{"formula": "ScGaO3", "sg": "C2/m, no. 12", "xc": "r²SCAN0", "cell volume (20 atoms) [Å³]": 232.0}
{"formula": "AgGaGeSe4", "sg": "I-4", "xc": "r²SCAN+rVV10", "cell volume (Z = 2) [Å³]": 355.2}
{"formula": "LiInSe2", "sg": "R-3m, no. 166", "xc": "PET-OMAD-S (machine-learned potential)", "cell volume (hexagonal axes, Z = 3) [Å³]": 253.0}
{"formula": "WRu2Ni", "sg": "P4/mmm, no. 123", "xc": "r²SCAN", "cell volume [Å³]": 53.18, "number of atoms in the cell": 4, "volume per atom [Å³]": 13.29}
{"formula": "BaO2", "sg": "C2/m, no. 12", "xc": "AM05", "cell volume (Z = 2) [Å³]": 99.00}
{"formula": "IrCuAl2", "sg": "Fm-3m", "xc": "MS1", "cell volume [Å³]": 212.0, "number of formula units Z": 4}
{"formula": "Cu2HgGeS3Te", "sg": "Cm", "xc": "r²SCAN", "cell volume [Å³]": 350.7, "number of atoms in the cell": 16}
{"formula": "B3 ZnO", "xc": "SevenNet-0 (machine-learned potential)", "cell volume [Å³]": 99.33, "number of atoms in the cell": 8, "volume per atom [Å³]": 12.42}
{"formula": "Ca5Ge2As6", "sg": "Pbam", "xc": "r²SCAN", "cell volume [Å³]": 631.8, "number of formula units Z": 2, "volume per atom [Å³]": 24.30}
{"formula": "CsYIn2Br5Cl", "sg": "P1, no. 1", "xc": "HSE", "cell volume [Å³]": 418.4, "number of atoms in the cell": 10, "volume per atom [Å³]": 41.84}
{"formula": "theta-Al2O3", "xc": "r²SCAN", "cell volume (Z = 4) [Å³]": 187.0}
{"formula": "Cs2LaIO6", "sg": "R-3m, no. 166", "xc": "r²SCAN+rVV10", "cell volume (hexagonal axes, Z = 6) [Å³]": 1096, "volume per atom [Å³]": 18.26}
{"formula": "Ni20Pt9", "sg": "P-3, no. 147", "xc": "r²SCAN", "cell volume [Å³]": 351.5, "number of atoms in the cell": 29}
{"formula": "Lu4S4TeSe", "sg": "C2/m, no. 12", "xc": "rev-vdW-DF2", "cell volume [Å³]": 526.4, "number of formula units Z": 2, "volume per atom [Å³]": 26.32}
{"formula": "MoMn3Te4", "sg": "P-43m, no. 215", "xc": "r²SCAN", "remark": "doubtful", "cell volume (Z = 1) [Å³]": 235.8}
{"formula": "Ta3GaC2", "sg": "P63/mmc", "xc": "GGA-PBEsol", "cell volume [Å³]": 155.5, "number of formula units Z": 2}
{"formula": "Mg2CuGeO4", "sg": "Cm, no. 8", "xc": "r²SCAN", "cell volume (16 atoms) [Å³]": 164.2}
{"formula": "Sc2Ta4O2Se11", "sg": "C2/m, no. 12", "xc": "r²SCAN+rVV10", "cell volume [Å³]": 877.4, "number of atoms in the cell": 38}
{"formula": "Y3C2", "sg": "P-3m1, no. 164", "xc": "r²SCAN+rVV10", "cell volume (Z = 1) [Å³]": 105.0, "volume per atom [Å³]": 21.00}
{"formula": "Ta3MoC4", "sg": "R-3m, no. 166", "xc": "r²SCAN", "cell volume (hexagonal axes, 24 atoms) [Å³]": 262.2}
{"formula": "La4Te3S", "sg": "R-3m, no. 166", "xc": "r²SCAN", "cell volume (hexagonal axes) [Å³]": 766.3, "number of formula units Z": 3}
{"formula": "Li2MnF4", "sg": "C2/c", "xc": "r²SCAN+U", "cell volume [Å³]": 304.4, "number of atoms in the cell": 28, "volume per atom [Å³]": 10.87}
{"formula": "CrFe2Ir9", "sg": "P4/mmm, no. 123", "xc": "r²SCAN", "cell volume (12 atoms) [Å³]": 165.5}
{"formula": "Ti6IrSb", "sg": "Pm-3", "xc": "r²SCAN", "cell volume (8 atoms) [Å³]": 132.3}